We ran HSE06 on HfMo2O8 [C222] and found that its magnetic moment per formula unit is 0.00 μB.

We ran r2SCAN on Hf2CuGe2 [#127] and found that its magnetic moment per formula unit is 0.00 μB.

We ran r2SCAN+rVV10 on Ba3Ag2Te4 [#8] and found that its magnetic moment per formula unit is 0.00 μB.

When Al2Zr2Ti2Se4S7 [P-3m1] is calculated with vdW-DF3-opt2, the magnetic moment per formula unit is 0.00 μB.

When AuGaSn [#198] is calculated with r2SCAN+rVV10, the magnetic moment per formula unit is 0.00 μB.

When NiFe [#166] is calculated with PW91, the magnetic moment per formula unit is 3.20 μB.

We ran r2SCAN+rVV10 on SrCo2SiP [#107] (remark: the magnetic order is undecided) and found that its magnetic moment per formula unit is 0.00 μB.

We ran r2SCAN+rVV10 on Cs2OsBr6 [I4/mmm] and found that its magnetic moment per formula unit is 0.00 μB.

When CrAg3Te4 [#215] is calculated with r2SCAN (remark: another spin order may be lower), the magnetic moment per formula unit is 1.12 μB.

We ran PBE on MnNi4 [I4/mmm] (remark: another spin order may be lower) and found that its magnetic moment per formula unit is 5.69 μB.

We ran r2SCAN on Li4Rh3Ge [#31] and found that its magnetic moment per formula unit is 0.00 μB.

When MnTeSe [#156] is calculated with r2SCAN+rVV10, the magnetic moment per formula unit is 3.1 μB.

We ran r2SCAN+rVV10 on KBe2F5 [#80] and found that its magnetic moment per formula unit is 0.00 μB.

We ran PBEsol on Pt2PbSn [#187] and found that its magnetic moment per formula unit is 0.00 μB.

We ran r2SCAN on AgPdNbO4 [#40] and found that its magnetic moment per formula unit is 0.00 μB.

We ran r2SCAN on CaHg2Bi [#139] and found that its magnetic moment per formula unit is 0.00 μB.

When AgGe10O16 [#5] is calculated with r2SCAN, the magnetic moment per formula unit is 0.00 μB.

When HfZr3Os4 [#139] is calculated with r2SCAN, the magnetic moment per formula unit is 0.00 μB.

We ran r2SCAN+U on LuVF6 [#12] and found that its magnetic moment per formula unit is 2.0 μB.

When TaVSSe3 [#156] is calculated with LDA (VWN), the magnetic moment per formula unit is 0.18 μB.

We ran r2SCAN on Hf2Ni2Hg [#65] and found that its magnetic moment per formula unit is 0.00 μB.

We ran r2SCAN on Hf2TaO2N3 [#63] and found that its magnetic moment per formula unit is 0.00 μB.

We ran PBEsol on CaPd6Pb [#225] and found that its magnetic moment per formula unit is 0.00 μB.

When KSrRu2O6 [I4/mmm] is calculated with r2SCAN (remark: the magnetic order is undecided), the magnetic moment per formula unit is 4.99 μB.